compound, symmetry, functional, remark, maximum site-projected spin moment [μ_B]
copper molybdenum fluoride (CuMoF₆), R3̄, HSE, doubtful, 1.634